Calculated properties

PBE+D3(BJ) gives Mo2SSe2Te (P3m1, No. 156) a volume of the unit cell (12 atoms) of 241.1 Å³ and a volume per atom of 20.10 Å³.